Computed values

Cu3(TeO3)2Cl2 in C2/m; r2SCAN+U+rVV10; max. atomic-sphere spin moment ms 0.70 Bohr magnetons
UPtSn in P-62m; r²SCAN; max. atomic-sphere spin moment ms 2.52 Bohr magnetons
Sr2ZrMoO6 in P2_1/c; r2SCAN+U; max. atomic-sphere spin moment ms 1.09 Bohr magnetons; altermagnetic stabilisation energy, min E_other − min EAM -21 meV per magnetic atom
CuMnPdO4 in Imma; r2SCAN+U; max. atomic-sphere spin moment ms 3.43 Bohr magnetons; average spin splitting in the highest 1 eV of occupied states 0.032 eV; average spin splitting in the lowest 1 eV of unoccupied states 0.038 eV; altermagnetic stabilisation energy, min E_other − min EAM 1.4 meV per magnetic atom
MnPd9In2 in P4/mmm; r²SCAN; max. atomic-sphere spin moment ms 4.12 Bohr magnetons
SrRuO3 in P6_3mc; r²SCAN; max. atomic-sphere spin moment ms 0.68 Bohr magnetons; altermagnetic stabilisation energy, min E_other − min EAM -84 meV per magnetic atom; vs lab value: SrRuO3 (perovskite, Pnma): ordered moment = 1.4 μB (for Ru, neutron diffraction)
Zr3Co2Ga4 in C2/m; r²SCAN; max. atomic-sphere spin moment ms 1.42 Bohr magnetons
CrMn2ZnN in P4/mmm; r²SCAN; max. atomic-sphere spin moment ms 3.15 Bohr magnetons
Sr3MgRu2O9 in P-3m1; r²SCAN; max. atomic-sphere spin moment ms 1.39 Bohr magnetons
MoNi4Pt5 in P4/mmm; r²SCAN; max. atomic-sphere spin moment ms 0.98 Bohr magnetons
MnPtPaO6 in C2/c; r²SCAN; max. atomic-sphere spin moment ms 3.31 Bohr magnetons; altermagnetic stabilisation energy, min E_other − min EAM -13 meV per magnetic atom
CoPd2Pt5 in I4/mmm; r²SCAN; max. atomic-sphere spin moment ms 2.34 Bohr magnetons
LaFe2SiC in Cmcm; r²SCAN; max. atomic-sphere spin moment ms 2.19 Bohr magnetons; altermagnetic stabilisation energy, min E_other − min EAM -156 meV per magnetic atom
Ca3Gd4O9 in R3; r²SCAN; max. atomic-sphere spin moment ms 6.83 Bohr magnetons
CsGdMo2O8 in P2/c; r²SCAN; max. atomic-sphere spin moment ms 6.87 Bohr magnetons
Ti2NbO6 in P-31m; r2SCAN+U; max. atomic-sphere spin moment ms 0.32 Bohr magnetons
CuMg14NiO16 in Pmmm; r2SCAN+U; max. atomic-sphere spin moment ms 1.67 Bohr magnetons
Hf6Fe5Ir in Cmmm; r²SCAN; max. atomic-sphere spin moment ms 1.32 Bohr magnetons
CuNiPdO4 in Imma; r2SCAN+U; max. atomic-sphere spin moment ms 1.62 Bohr magnetons; altermagnetic stabilisation energy, min E_other − min EAM -19 meV per magnetic atom
Rb3CaMn2Br9 in P-3m1; r2SCAN+U+rVV10; max. atomic-sphere spin moment ms 4.52 Bohr magnetons
Sr2Rh3O8 in C2/m; r²SCAN; max. atomic-sphere spin moment ms 0.47 Bohr magnetons
MnRu4Ga3 in I4/mmm; r²SCAN; max. atomic-sphere spin moment ms 3.11 Bohr magnetons
Tl2YPuS4 in P2/m; r2SCAN+rVV10; max. atomic-sphere spin moment ms 4.70 Bohr magnetons
ZnFeNpO6 in P-31c; r2SCAN+U; max. atomic-sphere spin moment ms 4.02 Bohr magnetons; altermagnetic stabilisation energy, min E_other − min EAM -8.4 meV per magnetic atom